Calculated properties

Crystal  Symmetry  Case  measured  Functional  Result
Pd₅PtSn₂  Pbam, orthorhombic  -  -  r2SCAN  E_hull 0.0 meV atom⁻¹; cohesive energy per atom 4.58 eV atom⁻¹; total density of states (TDOS) at EF 0.20 per eV per atom; γ_band 3.84 mJ/(mol K²); D_calc 12.46 g/cm³; formation enthalpy with spin-orbit coupling -0.480 eV atom⁻¹
InGaF₄  C2/c, monoclinic  -  -  r2SCAN  phonon contribution to the entropy (T = 50 K) 25.8 J/(mol K); phonon contribution to the entropy (T = 100 K) 63.6 J/(mol K); phonon contribution to the entropy (T = 200 K) 129.0 J/(mol K); phonon contribution to the entropy (T = 298 K) 177.6 J/(mol K); phonon contribution to the entropy (T = 600 K) 274.2 J/(mol K); phonon contribution to the entropy (T = 1000 K) 348.6 J/(mol K)
orthorhombic PdS2  Pbca  -  standard entropy = 19 cal/(mol K) (298 K)  r2SCAN+rVV10  phonon contribution to the entropy (T = 50 K) 8.7 J/(mol K); phonon contribution to the entropy (T = 100 K) 25.2 J/(mol K); phonon contribution to the entropy (T = 200 K) 56.7 J/(mol K); phonon contribution to the entropy (T = 298 K) 81.3 J/(mol K); phonon contribution to the entropy (T = 600 K) 129.9 J/(mol K); phonon contribution to the entropy (T = 1000 K) 167.1 J/(mol K)
Zn3BeSe4  I-42m  -  -  r2SCAN  phonon contribution to the entropy (T = 50 K) 28.8 J/(mol K); phonon contribution to the entropy (T = 100 K) 88.8 J/(mol K); phonon contribution to the entropy (T = 200 K) 188.0 J/(mol K); phonon contribution to the entropy (T = 298 K) 258.4 J/(mol K); phonon contribution to the entropy (T = 600 K) 390.4 J/(mol K); phonon contribution to the entropy (T = 1000 K) 491.2 J/(mol K)
Y₄Sb₃Te  Pmmm, orthorhombic  -  -  r2SCAN+rVV10  E_hull 2 meV atom⁻¹; cohesive energy per atom 5.02 eV atom⁻¹; total density of states (TDOS) at EF 0.25 per eV per atom; γ_band 4.64 mJ/(mol K²); D_calc 5.99 g/cm³; formation enthalpy with spin-orbit coupling -1.485 eV atom⁻¹
Co₅PtAl₂  Amm2, orthorhombic  -  -  PBEsol+DMFT  γ 60.976 mJ/(mol K²)
Ru₂Co₁₁NiZn₂  I4/mmm, tetragonal  -2% (001) biaxial strain  -  PBEsol+DMFT  γ 119.73 mJ/(mol K²)
half-Heusler ThNiSn  -  -  -  r2SCAN  Cv (T = 50 K) 30.9 J/(mol K); Cv (T = 100 K) 57.9 J/(mol K); Cv (T = 200 K) 69.9 J/(mol K); Cv (T = 298 K) 72.6 J/(mol K); Cv (T = 600 K) 74.4 J/(mol K); Cv (T = 1000 K) 74.7 J/(mol K)
Ca₂Co₂SiN  Immm, orthorhombic  -  -  PBEsol+DMFT  γ 11.442 mJ/(mol K²)
Nb₄O₅  P4₂/nmc, tetragonal  -  -  PBEsol+DMFT  γ 4.707 mJ/(mol K²)
scheelite-type ZrGeO₄  -  at p = 15 GPa  -  PET-OMAD-S (machine-learned potential)  frequency of the lowest Γ-point optical mode (negative values denote imaginary frequencies) 161.8 cm⁻¹; average linear CTE at 300 K 2.911 ppm/°C; average Grüneisen parameter at 300 K 0.833; Cp (300 K) 104.64 J/(mol K); absolute entropy at 298.15 K 90.96 J/(mol K)
RuSb₄  C2/c, monoclinic  -  -  r2SCAN+rVV10  E_hull 97 meV atom⁻¹; cohesive energy per atom 3.66 eV atom⁻¹; total density of states (TDOS) at EF 0.03 per eV per atom; γ_band 0.40 mJ/(mol K²); D_calc 7.44 g/cm³; formation enthalpy with spin-orbit coupling -0.080 eV atom⁻¹